DFT results

We ran PET-MAD-S 1.6 (machine-learned potential) on YB2C2 in I4/mcm and found that its volume of the conventional unit cell is 208.9 Å³ and its number of formula units Z is 4.
When ZrPtS4 in P2/m is calculated with PBE+D3(BJ), the volume of the conventional unit cell is 118.1 Å³ and the number of formula units Z is 1.
When Ca4ZrTi3Ge4O20 in P-1 is calculated with r²SCAN, the volume of the conventional unit cell is 394.9 Å³ and the number of formula units Z is 1.
When Eu2MgSi2O7 in P-421m is calculated with r²SCAN, the volume of the conventional unit cell (Z = 2) is 329.5 Å³.
We ran r²SCAN on Cu3Au-type MnNi3 and found that its volume of the conventional unit cell (4 atoms) is 44.66 Å³ and its volume per atom is 11.17 Å³.
When Sr2Ir2GaSi in P4mm is calculated with HISS, the volume of the conventional unit cell is 141.1 Å³, the number of formula units Z is 1 and the volume per atom is 23.52 Å³.
When SrPbPI in Pmm2 is calculated with DFT-LDA, the volume of the conventional unit cell (4 atoms) is 163.3 Å³.
When Sc2Ir6B in Fm-3m is calculated with r²SCAN, the volume of the conventional unit cell is 514.1 Å³ and the number of formula units Z is 4.
We ran r2SCAN+rVV10 on LiScTe2 in P-3m1 and found that its volume of the conventional unit cell is 102.2 Å³ and its number of atoms in the cell is 4.
When Au2ZnGa3 in Pn-3m is calculated with r²SCAN, the volume of the conventional unit cell is 222.5 Å³, the number of formula units Z is 2 and the volume per atom is 18.54 Å³.
When Lu2CH2 in I-4m2 is calculated with PET-OMat-S (machine-learned potential), the volume of the conventional unit cell is 200.1 Å³, the number of atoms in the cell is 10 and the volume per atom is 20.01 Å³.
When NiAuSn3 in P21/c is calculated with GGA-PBEsol, the volume of the conventional unit cell (Z = 4) is 405.4 Å³.
We ran vdW-DF-cx on SrCaNi2C2 in Fmmm and found that its volume of the conventional unit cell is 796.1 Å³, its number of formula units Z is 8 and its volume per atom is 16.59 Å³.
We ran PBEsol+U on NdNiSb2 in P4/nmm and found that its volume of the conventional unit cell (Z = 2) is 188.6 Å³ and its volume per atom is 23.58 Å³.
When Ti2GeC MAX phase in P63/mmc is calculated with revPBE, the volume of the conventional unit cell (8 atoms) is 109.2 Å³.
When SnO2 (stannic oxide) in P42/nmc is calculated with SevenNet-0 (machine-learned potential), the volume of the conventional unit cell is 72.02 Å³ and the number of atoms in the cell is 6.
We ran GGA-PBE on La4S5O in Cm and found that its volume of the conventional unit cell is 515.1 Å³, its number of atoms in the cell is 20 and its volume per atom is 25.76 Å³.
When Ba2ZrTaS6 in P21/c is calculated with r²SCAN, the volume of the conventional unit cell (20 atoms) is 480.0 Å³ and the volume per atom is 24.00 Å³.
When VWIr10 in Imm2 is calculated with GGA-PBEsol, the volume of the conventional unit cell is 337.5 Å³, the number of atoms in the cell is 24 and the volume per atom is 14.06 Å³.
When MnCr2O6 in P21 is calculated with r2SCAN+U, the volume of the conventional unit cell (18 atoms) is 167.8 Å³.
We ran MACE-MPA-0 (machine-learned potential) on LaCo2Ge2 in I4/mmm and found that its volume of the conventional unit cell (Z = 2) is 172.4 Å³ and its volume per atom is 17.24 Å³.
We ran GGA-PBE on Cd3SeTe2 in P3m1 and found that its volume of the conventional unit cell is 204.2 Å³, its number of atoms in the cell is 6 and its volume per atom is 34.04 Å³.
When LaAlSi2 in P-3m1 is calculated with r²SCAN, the volume of the conventional unit cell (8 atoms) is 173.9 Å³ and the volume per atom is 21.74 Å³.
When GeZrF6 in Cmme is calculated with GGA-PBEsol, the volume of the conventional unit cell is 428.8 Å³ and the number of formula units Z is 4.